DFT results

formula & symmetry & theory & result \\
\hline
Np1 O3 Sr1 & Imma & r2SCAN & volume of the unit cell (20 atoms) 320.6 Å³ \\
TaPt2 & I4/mmm & PBEsol & volume of the unit cell 95.54 Å³; number of formula units Z 2 \\
ordered Cd0.25Hg0.75S & P-43m & PBE & volume of the unit cell (8 atoms) 214.2 Å³ \\
titanium monosilicide (TiSi) & Cmmm & revPBE & volume of the unit cell (Z = 2) 59.62 Å³ \\
germanium ditelluride (GeTe2) & I-42d & PET-OMAD-S+D3(BJ) (machine-learned potential) & volume of the unit cell 331.0 Å³; number of formula units Z 4 \\
EuAu2 & Imma & r2SCAN & volume of the unit cell 282.4 Å³; number of atoms in the cell 12 \\
Ta2NbSe3 & R32 & rVV10 & volume of the unit cell (hexagonal axes, Z = 3) 334.6 Å³ \\
Cr1 K1 O7 V2 & P2/c & PBE+U & volume of the unit cell (Z = 2) 281.8 Å³ \\
Ag3 Cs2 F6 Li1 & C2 & PBEsol & volume of the unit cell 414.5 Å³; number of atoms in the cell 24 \\
rock-salt stannous telluride & Fm-3m & LDA & volume of the unit cell (8 atoms) 244.3 Å³ \\
In2Al3Ga3As8 & C2 & PET-OMat-S (machine-learned potential) & volume of the unit cell 803.3 Å³; number of atoms in the cell 32 \\
Pt1 Se1 Te1 & P2_1/m & rVV10 & volume of the unit cell (Z = 2) 145.4 Å³; volume per atom 24.24 Å³ \\